DFT results

Within r2SCAN, NiGe2 in Fm-3m is found to have a volume of the conventional unit cell (12 atoms) of 183.5 Å³.